First-principles data

Formula  Symmetry  Theory  Remark  Result
rock-salt zirconium nitride  -  r2SCAN meta-GGA  -  volume of the conventional unit cell (Z = 4) 96.46 Å³
CrO (chromium(II) oxide)  P42/mmc, no. 131  HSE06 hybrid DFT  not the ground state; doubtful  volume of the conventional unit cell (4 atoms) 49.17 Å³
ScAgHfS4  Imma  r2SCAN meta-GGA  -  volume of the conventional unit cell (28 atoms) 612.7 Å³
ordered GeBr1.5Cl0.5  P21, no. 4  optB86b-vdW  -  volume of the conventional unit cell 348.4 Å³; number of atoms in the cell 12; volume per atom 29.03 Å³
Ga4Mn2Ru3  P-3m1, no. 164  r2SCAN meta-GGA  -  volume of the conventional unit cell 124.9 Å³; number of atoms in the cell 9
SnTi3O8  Cmmm  rigid-ion Morse (force field)  -  volume of the conventional unit cell 259.9 Å³; number of atoms in the cell 24; volume per atom 10.83 Å³
CsZnIn2P3  Ama2  r2SCAN meta-GGA  -  volume of the conventional unit cell 735.8 Å³; number of formula units Z 4
BaSr5N3H3  P31m  HSE06 hybrid DFT  -  volume of the conventional unit cell (Z = 1) 242.3 Å³
CuS2 (copper disulfide)  R-3m, no. 166  DFT (PBEsol)  -  volume of the conventional unit cell (hexagonal axes, 9 atoms) 149.7 Å³
AlInN5Sc3  R3m, no. 160  MS2  -  volume of the conventional unit cell (hexagonal axes) 331.4 Å³; number of formula units Z 3
K3PS4 (potassium tetrathiophosphate)  Pnma, no. 62  r2SCAN meta-GGA  -  volume of the conventional unit cell 870.4 Å³; number of atoms in the cell 32; volume per atom 27.20 Å³
AgAl8CoNi4  P2/m, no. 10  r2SCAN meta-GGA  -  volume of the conventional unit cell (14 atoms) 188.6 Å³; volume per atom 13.47 Å³
TiO2  P42/nmc  DFT-LDA  -  volume of the conventional unit cell 55.96 Å³; number of atoms in the cell 6
B4P2AsSb  Pmm2  GFN1-xTB (tight binding)  -  volume of the conventional unit cell (8 atoms) 106.3 Å³
IrO5Ta  P4/nmm, no. 129  r2SCAN+rVV10  -  volume of the conventional unit cell (14 atoms) 181.4 Å³
AlCuIn4Se8  P-42m, no. 111  r2SCAN meta-GGA  -  volume of the conventional unit cell (14 atoms) 385.2 Å³